compound  space group  case  functional  result
Co4GeSi  P3m1  double counting: fixed, bands: pbesol, kelvin: 600  PBEsol+DMFT at 600 K with a fixed double counting  magnetic-ion contribution to the states at the poorer edge of the DMFT gap (0 if there is no gap or a wide band sets it) 0.00 %
NbCrCo  Amm2  -  PBEsol+DMFT at 600 K with a fixed double counting  magnetic-ion contribution to the states at the poorer edge of the DMFT gap (0 if there is no gap or a wide band sets it) 0.00 %; average long-lived magnetic moment of the Cr atoms from DMFT 0.32 Bohr magnetons
Ti4CrMnAl2  P-4m2  double counting: fixed, bands: pbesol, kelvin: 600  PBEsol+DMFT at 600 K with a fixed double counting  magnetic-ion contribution to the states at the poorer edge of the DMFT gap (0 if there is no gap or a wide band sets it) 0.00 %
Mg6Co5Zn  Imma  double counting: fixed, bands: pbesol, kelvin: 600  PBEsol+DMFT at 600 K with a fixed double counting  magnetic-ion contribution to the states at the poorer edge of the DMFT gap (0 if there is no gap or a wide band sets it) 0.00 %
Co2Pd2GaAs  Amm2  double counting: fixed, bands: pbesol, kelvin: 600  PBEsol+DMFT at 600 K with a fixed double counting  magnetic-ion contribution to the states at the poorer edge of the DMFT gap (0 if there is no gap or a wide band sets it) 0.00 %
Fe3Ga2Te6  P-3m1  double counting: fixed, bands: pbesol, kelvin: 600  PBEsol+DMFT at 600 K with a fixed double counting  magnetic-ion contribution to the states at the poorer edge of the DMFT gap (0 if there is no gap or a wide band sets it) 0.00 %; average long-lived magnetic moment of the Fe atoms from DMFT 2.88 Bohr magnetons
OsV2O6  P-421m  double counting: fixed, bands: r2scan, kelvin: 600  r²SCAN+DMFT at 600 K with a fixed double counting  magnetic-ion contribution to the states at the poorer edge of the DMFT gap (0 if there is no gap or a wide band sets it) 0.00 %
NiPd11Tl4H3  P4mm  -  r²SCAN+DMFT at 600 K with a fixed double counting  magnetic-ion contribution to the states at the poorer edge of the DMFT gap (0 if there is no gap or a wide band sets it) 0.00 %
Co4Ni4Pt  I4/mmm  double counting: fixed, bands: r2scan, kelvin: 600  r²SCAN+DMFT at 600 K with a fixed double counting  magnetic-ion contribution to the states at the poorer edge of the DMFT gap (0 if there is no gap or a wide band sets it) 0.00 %
Ca2RuIrO6  C2/m  double counting: fixed, bands: pbesol, kelvin: 600  PBEsol+DMFT at 600 K with a fixed double counting  magnetic-ion contribution to the states at the poorer edge of the DMFT gap (0 if there is no gap or a wide band sets it) 0.00 %
VNiP8  P-31c  double counting: fixed, bands: r2scan, kelvin: 600  r²SCAN+DMFT at 600 K with a fixed double counting  magnetic-ion contribution to the states at the poorer edge of the DMFT gap (0 if there is no gap or a wide band sets it) 0.00 %
MgCoO2  P2_1/m  u: 10.7, double counting: following, bands: pbesol, kelvin: 600  PBEsol+DMFT at 600 K with U = 10.7 eV  magnetic-ion contribution to the states at the poorer edge of the DMFT gap (0 if there is no gap or a wide band sets it) 0.00 %